We ran r2SCANh on Ag₁₂Ge₅Hg₆RuS₂₄ (No. 1) and found that its unit-cell volume is 1107 Å³ and its number of atoms in the cell is 48.
We ran DFT-r2SCAN on Pd (Fm-3m) and found that its unit-cell volume is 59.80 Å³, its number of atoms in the cell is 4 and its volume per atom is 14.95 Å³.
We ran DFT-r2SCAN on Na4CuCl5 (R3m) and found that its unit-cell volume (hexagonal axes, Z = 3) is 797.3 Å³.
When Sb₂SiTi₅ (No. 140) is calculated with DFT-r2SCAN, the unit-cell volume is 552.6 Å³ and the number of formula units Z is 4.